First-principles data

Compound	Space group	Functional	Result
La2NpO6	C2/m	DFT (r2SCAN)	cell volume V (Z = 2) 259.4 Å³
V-Cu compound VCu$_{3}$	P4/mmm	r²SCAN+SOC	conventional cell volume (Z = 1) 47.46 Å³
Ca$_{2}$Pd$_{3}$ZnGe$_{4}$ (calcium palladium zinc germanide)	P$\bar{4}$m2	DFT (r2SCAN)	unit cell volume (10 atoms) 187.9 Å³
CdHgS2	R-3m	DFT-PBEsol	conventional cell volume (hexagonal axes) 240.2 Å³; number of formula units Z 3
CoBiSb	P21/c	DFT-PBE	conventional cell volume (12 atoms) 262.7 Å³
HoAu$_{2}$Si$_{2}$ (holmium gold silicide)	I4/mmm	DFT-PBEsol	volume of the unit cell 181.1 Å³; number of atoms in the cell 10
Hf-Ga compound HfGa$_{3}$	Fmmm	DFT (r2SCAN)	unit cell volume (16 atoms) 268.6 Å³
SrSc$_{2}$Se$_{4}$ (strontium scandium selenide)	P2/m	HSEsol	volume of the conventional unit cell 184.7 Å³; number of formula units Z 1
ClCu$_{3}$S$_{3}$Te	R3m	r²SCAN+rVV10	volume of the unit cell (hexagonal axes) 471.8 Å³; number of formula units Z 3; volume per atom 19.66 Å³
Cl$_{4}$CuGaTe$_{4}$	P2$_{1}$/c	r²SCAN+rVV10	volume of the conventional unit cell 1161 Å³; number of atoms in the cell 40
fluorite TiO2	Fm-3m	DFT (r2SCAN)	cell volume V (12 atoms) 110.2 Å³
olivine FeLiO$_{4}$P	-	r²SCAN+U	cell volume 290.6 Å³; number of formula units Z 4
Co-Ni-Sn compound CoNi$_{2}$Sn$_{8}$	P$\bar{1}$	BEEF-vdW	volume of the unit cell 252.9 Å³; number of formula units Z 1
Bi$_{2}$ScTiO$_{6}$ (bismuth scandium titanium oxide)	R3	DFT-PBE	unit cell volume (hexagonal axes) 398.4 Å³; number of atoms in the cell 30; volume per atom 13.28 Å³
Mg-Ti compound Mg$_{7}$Ti	P$\bar{6}$m2	DFT-PBE	cell volume 175.4 Å³; number of atoms in the cell 8
As$_{3}$Ga$_{6}$N$_{2}$P	P3m1	DFT (r2SCAN)	unit cell volume 220.2 Å³; number of formula units Z 1